DFT results

We ran r2SCAN on the Nᵢ defect in monoclinic Pt₃Si and found that its volume that one added N atom takes up is 10.6 Å³ and its change of the cell's net moment with one N atom added is 0.00 μB.